{"compound": "MoO3", "space_group": "P63, #173", "method": "r2SCAN", "remark": "signs depend on the cell's orientation", "piezoelectric coefficient e14 [C m⁻²]": 1.07, "piezoelectric coefficient e15 [C m⁻²]": -2.69, "piezoelectric coefficient e31 [C m⁻²]": -0.72, "piezoelectric coefficient e33 [C m⁻²]": -1.81}
{"compound": "Bi2Cu2O2SeS", "space_group": "P4mm, #99", "method": "r2SCAN", "remark": "signs depend on the cell's orientation", "piezoelectric coefficient e15 [C m⁻²]": 0.52, "piezoelectric coefficient e31 [C m⁻²]": 0.64, "piezoelectric coefficient e33 [C m⁻²]": 0.93}
{"compound": "AgZnInTe3", "space_group": "Cm, #8", "method": "r2SCAN+rVV10 and r2SCAN", "remark": "signs depend on the cell's orientation", "piezoelectric coefficient e31 [C m⁻²]": -0.04, "piezoelectric coefficient e32 [C m⁻²]": 0.02, "piezoelectric coefficient e33 [C m⁻²]": -0.04, "piezoelectric coefficient e35 [C m⁻²]": -0.03}
{"compound": "CoTi3Sn2(PO4)6", "space_group": "P1, #1", "method": "r2SCAN+U and HSE06", "remark": "signs depend on the cell's orientation", "piezoelectric coefficient e11 [C m⁻²]": 0.00, "piezoelectric coefficient e12 [C m⁻²]": 0.03, "piezoelectric coefficient e13 [C m⁻²]": 0.01, "piezoelectric coefficient e14 [C m⁻²]": -0.01, "piezoelectric coefficient e15 [C m⁻²]": -0.26, "piezoelectric coefficient e16 [C m⁻²]": 0.04}